Calculated properties

[r²SCAN+rVV10] K₂PdF₄ (C2/m, #12): unit cell volume = 232.7 Å³, number of atoms in the cell = 14, volume per atom = 16.62 Å³
[r2SCAN] NaMnCuAsTe (P3m1): unit cell volume = 112.8 Å³, number of formula units Z = 1
[r2SCAN] Ti₅WCu₂ (I4/mmm, #139): unit cell volume = 245.6 Å³, number of atoms in the cell = 16
[HSEsol] orthorhombic SrH₂: unit cell volume (12 atoms) = 172.1 Å³, volume per atom = 14.34 Å³
[PET-OMat-S (machine-learned potential)] MnFeAs (P4/nmm, #129): unit cell volume = 81.83 Å³, number of atoms in the cell = 6
[r2SCAN] Cu₂ZrO₅ (Cc, #9): unit cell volume (Z = 4) = 343.7 Å³
[r2SCAN] CsLi₃Hg₂S₄ (I4̄m2, #119): unit cell volume (20 atoms) = 461.6 Å³
[r2SCAN] CaAu₈Zn₄ (I4/mmm, #139): unit cell volume (Z = 2) = 453.7 Å³, volume per atom = 17.45 Å³
[PET-MAD-S 1.6 (machine-learned potential)] PbSnAs₂ (P6̄m2, #187): unit cell volume = 121.1 Å³, number of atoms in the cell = 4
[PBEsol] AgAu₂ (Cmmm, #65): unit cell volume (6 atoms) = 103.6 Å³, volume per atom = 17.26 Å³
[r2SCAN] NaBa₂Cu₃S₅ (C2/m, #12): unit cell volume = 947.8 Å³, number of formula units Z = 4
[revTPSS] In₄P₃As (Amm2, #38): unit cell volume = 425.4 Å³, number of atoms in the cell = 16
[PBEsol] InAl₇P₂As₆ (Pm, #6): unit cell volume = 365.9 Å³, number of formula units Z = 1
[rev-vdW-DF2] In₃Te₄ (R3̄m, #166): unit cell volume (hexagonal axes, 21 atoms) = 652.1 Å³
[r2SCAN] InB₂As₂Sb (Imm2, #44): unit cell volume = 225.5 Å³, number of atoms in the cell = 12, volume per atom = 18.79 Å³
[r2SCAN] CsKAuSn (I4̄2m, #121): unit cell volume = 1546 Å³, number of formula units Z = 8